formula	space group	system	functional	result
terbium ruthenate pyrochlore	-	neutral point defect V_{O}, 48f site at (0.41, 0.12, 0.12), O-rich conditions	r2SCAN	E_f 4.1 eV
K3ReH8	I-42m, no. 121	-	r2SCAN	computed smallest valence-to-conduction band separation at the same k-point 2.87 eV; computed electronic band gap Eg with SOC included 2.73 eV
ordered W0.25Mo0.75Te0.5Se1.5	P3m1, no. 156	-	HSE06 with spin–orbit coupling	intrinsic electrical conductivity in the a direction divided by the relaxation time at 600 K 0.0050 ×10¹⁸ per Ω m s; intrinsic electrical conductivity in the a direction divided by the relaxation time at 900 K 0.11 ×10¹⁸ per Ω m s
ordered Ba0.2Ca0.8Te	C2/m, no. 12	-	r2SCAN+rVV10	hole effective mass mh* normal to the (001) plane 0.60 mₑ; hole mass along the a-axis 0.64 mₑ; hole effective mass along b 0.66 mₑ